[DFT-PBEsol] Pt2Si3 (No. 194): unit cell volume (10 atoms) = 158.0 Å³, volume per atom = 15.80 Å³
[r2SCAN0] LiNbRhAl (No. 216): unit cell volume = 224.8 Å³, number of formula units Z = 4
[r2SCAN+rVV10] InSCl (No. 216): cell volume (48 atoms) = 1197 Å³, volume per atom = 24.94 Å³
[PET-OMAD-S (machine-learned potential)] B2 YZn (Pm-3m): cell volume V (2 atoms) = 43.65 Å³, volume per atom = 21.83 Å³
[r2SCAN+rVV10] Tl4Br3Cl (No. 123): conventional cell volume = 238.8 Å³, number of formula units Z = 1
[DFT-r2SCAN] Ga2TaNb3O12 (No. 12): unit cell volume = 401.4 Å³, number of formula units Z = 2
[DFT-r2SCAN] MgWO4·H2O (No. 15): cell volume V (Z = 4) = 434.2 Å³
[DFT-r2SCAN] Y5Au2Bi (No. 140): cell volume (32 atoms) = 869.4 Å³
[DFT-PBEsol] spinel zinc gallate (No. 227): unit-cell volume = 582.6 Å³, number of atoms in the cell = 56
[r2SCANh] BaVRuH6 (Cc): volume of the unit cell = 418.7 Å³, number of atoms in the cell = 36
[DFT-PBEsol] Cu2CdGeS2Te2 (Fmm2): unit cell volume = 747.6 Å³, number of formula units Z = 4, volume per atom = 23.36 Å³
[r2SCAN+rVV10] KTaS3 (No. 9): conventional cell volume (20 atoms) = 513.4 Å³